r²SCAN+rVV10 run on In2AlSb3 (space group I-4m2) finished: energy above hull = 8 meV/atom, cohesive energy = 3.11 eV/atom, density = 5.26 g/cm³, formation energy with spin-orbit coupling = -0.207 eV/atom
HSE06 run on Cd3Se2S (space group Cc) finished: net magnetic moment = 0.00 μB/atom
r2SCAN run on K2PtS2 (space group Immm) finished: static dielectric constant = 8.4
r2SCAN run on AlPtLa (space group Pbcm, no. 57) finished: formation energy = -1.07 eV/atom
r²SCAN+rVV10 run on Np₂AcTl₃Te₆ (space group C2/m, no. 12) finished: computed least direct gap = 1.13 eV
r2SCAN run on ordered Ag₃In₀.₅Al₀.₅ (space group P4/mmm, no. 123) (remark: metallic, and in good metals electrons carry most of the heat) finished: electronic thermal conductivity by Wiedemann Franz at 300 K = 120 W/(m K), bulk over shear modulus = 4.22, longitudinal sound speed = 3.74 km/s, transverse sound speed = 1.59 km/s, mean sound speed = 1.80 km/s, Debye temperature = 206 K, minimum lattice thermal conductivity = 0.57 W/(m K)
HSE06 run on Rh₂CoY₂Ge (space group C2/m, no. 12) finished: density of states within about 0.4 eV of the Fermi level = 0.447 states/eV per atom, shear modulus (Hill average) = 50.84 GPa, Young's modulus (Hill average) = 136.1 GPa, highest zone-centre vibration of the computed cell = 290.8 cm⁻¹, energy of mixing from Y2Rh3Ge and Y2Co3Ge in the R-3m structure = -1.570 meV/atom, Poisson's ratio (Hill average) = 0.339
PBEsol+D3 run on GaIn₂BSb₃P (space group Pmm2, no. 25) (remark: doubtful: it includes the strain energy of another functional's geometry) finished: energy of mixing from In2GaBSb4 and In2GaBP4 in the Pmm2 structure = 11.81 meV/atom
PBEsol+D3 run on Mg₂SrAsP (space group P3m1, no. 156), 1 + 1 superlattice finished: volume = 23.4 Å³/atom
r2SCAN run on AuMo₂C (space group P6₃/mmc, no. 194) finished: density = 11.92 g/cm³, mean distance to the nearest neighbour = 2.294 Å, lattice constant a = 3.098 Å, lattice constant c = 13.44 Å, mean distance from the Mo site to its 3 nearest neighbours = 2.097 Å
HSE06 run on diamond cubic Si (space group Fd-3m), interstitial Co finished: net spin moment (charge +1) = 2 μB
r²SCAN shifted to the HSE06 gap run on Nb₄AmNaO₁₂ (space group I4/mmm, no. 139) finished: refractive index at 589 nm (across c) = 2.26, refractive index at 589 nm (along c) = 2.27